First-principles data

Calculations on Ag₃InAl₆ (P3̄m1) with LDA (remark: doubtful) yield an average DOS within approximately ±0.2 eV of the Fermi level of 0.344 states/eV per atom.
Calculations on the (101̄) face of Mg₃Hf₂ZrN₆ (C2/m) (Mg₃Hf₂ZrN₆-terminated, with Mg₃Hf₂ZrN₆ beneath) with r2SCAN yield an ESS − EV (filled surface states) of 0.12 eV and a mean in-plane tensile surface stress of 3.2 N/m.